DFT results

Hf2ZrN4 (Cmcm) (at 300 K) was studied in r²SCAN, where its κ_L equals 13 W m-1 K-1, its κ_L (isotopically pure) equals 13 W m-1 K-1, its lattice thermal conductivity at a crystallite size of 100 nm equals 9.1 W m-1 K-1, its lattice thermal diffusivity equals 4.9 mm²/s, its constant-volume volumetric heat capacity ρc_v equals 2.63 MJ/(m³ K) and its heat-capacity-weighted anharmonic linewidth-to-frequency ratio in percent equals 1.7.